Simulation summary

ordered In0.5GaAl0.5NAs (Pm); PET-OMat-S (machine-learned potential) (remark: without LO-TO splitting); highest zone-center phonon frequency 512 cm⁻¹
Ti2AgAl3 (P63/mmc); EAM (force field) (remark: doubtful: it relaxed to a cell whose proportions differ from the given one's by over 8%; without LO-TO splitting); highest zone-center phonon frequency 403 cm⁻¹
PtGe (platinum monogermanide) (P3m1); GGA-PBEsol (remark: without LO-TO splitting); highest zone-center phonon frequency 235 cm⁻¹
ordered Cd2Sn0.5Si0.5O4 (P3m1); SevenNet-l3i5+D3(BJ) (machine-learned potential) (remark: without LO-TO splitting); highest zone-center phonon frequency 857 cm⁻¹